DFT results

At the r2SCAN + SOC level, Ca6ZrSe8 (Fm-3m) shows a valence split off energy of 0.41 eV, a valence spin splitting of 0.00 meV, a valence spin splitting coefficient α of 0.00 eV Å, a conduction split off energy of 0.050 eV and a conduction spin splitting of 0.00 meV.

At the r2SCAN + SOC level, CdBeS₂ (I-42d) shows a valence split off energy of 0.077 eV, a valence spin splitting of 0.00 meV, a valence spin splitting coefficient α of 0.10 eV Å and a conduction spin splitting of 0.00 meV.

According to r2SCAN + SOC, LiIn₃As₂Se₂ (P-4m2) has a valence split off energy of 0.33 eV, a valence spin splitting of 0.00 meV, a valence spin splitting coefficient α of 0.17 eV Å and a conduction spin splitting of 0.00 meV.

According to r2SCAN + SOC, defect chalcopyrite CdGa₂Te₄ has a valence split off energy of 0.84 eV, a valence spin splitting of 0.00 meV, a valence spin splitting coefficient α of 0.11 eV Å, a conduction spin splitting of 0.00 meV and a conduction spin splitting coefficient α of 0.15 eV Å.

At the r2SCAN + SOC level, half-Heusler TiPtGe (F-43m) shows a valence split off energy of 0.53 eV, a valence spin splitting of 0.00 meV and a conduction spin splitting of 0.00 meV.

At the r2SCAN + SOC level, BaH2Br4 (Fdd2) shows a valence split off energy of 0.19 eV, a valence spin splitting of 18 meV, a valence spin splitting coefficient α of 0.11 eV Å and a conduction spin splitting of 0.00 meV.

According to r2SCAN + SOC, ordered BeTe₀.₅Se₀.₅ (P-4m2) has a valence split off energy of 0.73 eV, a valence spin splitting of 0.00 meV and a conduction spin splitting of 0.00 meV.

According to r2SCAN + SOC, Cs₂CePd₃F₁₂ (R-3m) has a valence split off energy of 0.28 eV, a valence spin splitting of 0.00 meV, a valence spin splitting coefficient α of 0.00 eV Å, a conduction spin splitting of 0.00 meV and a conduction spin splitting coefficient α of 0.00 eV Å.

According to r2SCAN + SOC, Rb₂LaYSe₄ (P2/m) has a valence split off energy of 0.35 eV, a valence spin splitting of 0.00 meV, a valence spin splitting coefficient α of 0.00 eV Å, a conduction spin splitting of 0.00 meV and a conduction spin splitting coefficient α of 0.00 eV Å.

At the r2SCAN + SOC level, YScF₆ (Fm-3m) shows a valence split off energy of 0.032 eV, a valence spin splitting of 0.00 meV, a valence spin splitting coefficient α of 0.00 eV Å, a conduction split off energy of 0.029 eV and a conduction spin splitting of 0.00 meV.

According to r2SCAN + SOC, Ca₂AuP (R-3m) has a valence split off energy of 0.11 eV, a valence spin splitting of 0.00 meV, a valence spin splitting coefficient α of 0.00 eV Å, a conduction spin splitting of 0.00 meV and a conduction spin splitting coefficient α of 0.00 eV Å.

At the r2SCAN + SOC level, Sr3Se2S (P-3m1) shows a valence split off energy of 0.33 eV, a valence spin splitting of 0.00 meV, a valence spin splitting coefficient α of 0.00 eV Å, a conduction spin splitting of 0.00 meV and a conduction spin splitting coefficient α of 0.00 eV Å.

According to r2SCAN + SOC, GaAl3As4 (P-43m) has a valence split off energy of 0.30 eV, a valence spin splitting of 0.00 meV and a conduction spin splitting of 0.00 meV.

At the r2SCAN + SOC level, YScNi2Sb2 (Pm) shows a valence split off energy of 0.12 eV, a valence spin splitting of 0.00 meV, a conduction spin splitting of 0.00 meV and a conduction spin splitting coefficient α of 0.11 eV Å.

According to r2SCAN + SOC, SrYCuSe₂S (Cmcm) has a valence split off energy of 0.10 eV, a valence spin splitting of 0.00 meV, a valence spin splitting coefficient α of 0.00 eV Å, a conduction spin splitting of 0.00 meV and a conduction spin splitting coefficient α of 0.00 eV Å.

According to r2SCAN + SOC, Be2SeS (P-4m2) has a valence split off energy of 0.29 eV, a valence spin splitting of 0.00 meV and a conduction spin splitting of 0.00 meV.